DFT results

Sn2CdAs2 in P21 by r2SCAN+rVV10 -> volume 29.3 Å^3/atom
Ti3Te in P21/m by r²SCAN -> volume 18.7 Å^3/atom
Hg4Mg2Se3S3 in P1 by PBEsol -> volume 26.0 Å^3/atom
InMn7N2 in P4/mmm by r²SCAN -> volume 13.0 Å^3/atom